Calculated properties

Q: What does HSE12s give for BaMnO6SrTe (space group F-43m) (remark: not the ground state)?
A: The total spin moment is 5.0 μB/formula unit.